Simulation summary

compound; symmetry; functional; result
Ba7SrCu7CoO24; R3m; DFT-r2SCAN; Co atomic magnetic moment μ(Co) 2.17 μ_B
rhombohedral Ca3EuBr8; R-3m, #166; r2SCAN+rVV10; Eu atomic magnetic moment μ(Eu) 6.88 μ_B
tetragonal Fe3Ga; I4/mmm, #139; DFT-r2SCAN; Ga atomic magnetic moment μ(Ga) -0.11 μ_B
trigonal BaBiOsO6; P312, #149; DFT-r2SCAN; Os atomic magnetic moment μ(Os) 0.53 μ_B
Li4MnWO6; C2; r2SCAN+U; Mn atomic magnetic moment μ(Mn) 4.16 μ_B
monoclinic Tl3Y2PuSe6; C2/m, #12; r2SCAN+rVV10; Pu atomic magnetic moment μ(Pu) 4.82 μ_B
Pd2Pt3Ag; P4/mmm; DFT-r2SCAN; Pd atomic magnetic moment μ(Pd) 0.32 μ_B
monoclinic CuCr4O12; C2, #5; r2SCAN+U; Cu atomic magnetic moment μ(Cu) -0.58 μ_B
monoclinic K2MnPu2Se6; C2/m, #12; r2SCAN+rVV10; "Mn atomic magnetic moment μ(Mn) 4.29 μ_B; Pu atomic magnetic moment μ(Pu) 4.34 μ_B"
Na3ZnF6; P21/c; DFT-r2SCAN; Zn atomic magnetic moment μ(Zn) 0.30 μ_B
tetragonal Sc2MoMn; P4mm, #99; DFT-r2SCAN; "Mo atomic magnetic moment μ(Mo) -0.94 μ_B; Mn atomic magnetic moment μ(Mn) 2.98 μ_B"
cubic MnCoIrSi; F-43m, #216; DFT-r2SCAN; "Mn atomic magnetic moment μ(Mn) 3.42 μ_B; Co atomic magnetic moment μ(Co) 1.47 μ_B; Ir atomic magnetic moment μ(Ir) 0.24 μ_B"